Pb2Nb2O3(SeO3)4 (C2/c)
functional: optB86b-vdW
unit cell volume (Z = 4): 1439 Å³

Ta2RhIrSn2 (Pmmn)
functional: r²SCAN+rVV10
cell volume V: 205.1 Å³
number of formula units Z: 2

Ag2Au3Zn3 (Immm)
functional: DFT-r2SCAN
unit cell volume: 256.6 Å³
number of atoms in the cell: 16

V2WIn (P4/mmm)
functional: HISS
cell volume V (Z = 1): 62.70 Å³

ReSTe (R3m)
functional: PBE+D3(BJ)
cell volume (hexagonal axes): 178.5 Å³
number of formula units Z: 3

Na2GaF5 (Cmcm)
functional: DFT-r2SCAN
unit cell volume (Z = 4): 457.9 Å³

LaTaSe4 (Cmc21)
functional: MACE-MPA-0 (machine-learned potential)
volume of the unit cell (Z = 4): 645.5 Å³

KNa2VO4 (I-42m)
functional: DFT-PBEsol
cell volume V (16 atoms): 239.9 Å³

ordered Si0.5Ge0.5 (Cm)
functional: DFT-PBE
unit cell volume (24 atoms): 527.8 Å³
volume per atom: 21.99 Å³

inverse spinel nickel ferrite (Imma)
functional: r²SCAN+rVV10
volume of the conventional unit cell: 283.9 Å³
number of formula units Z: 4

MgCdTe2 (P4/mmm)
functional: r²SCAN+D4
volume of the unit cell: 108.1 Å³
number of atoms in the cell: 4

In8WSSe6 (P3m1)
functional: r²SCAN+rVV10
volume of the conventional unit cell: 447.6 Å³
number of atoms in the cell: 16